Computed values

Compound; Space group; Method; Result
CeCm3(PO4)4; Cm, #8; HSE06; "max abs(m_Cm) within atomic spheres 6.51 μB; maximum absolute site-projected moment within Ce spheres 0.94 μB"
Sr3NiGe2O8; P-3m1; HSE06; maximum absolute site-projected moment within Ni spheres 1.74 μB